Computed values

Li2BiSbS4 (Pmma, #51) by PET-OMAD-S (machine-learned potential) => cell volume V (16 atoms) 323.2 Å³, volume per atom 20.20 Å³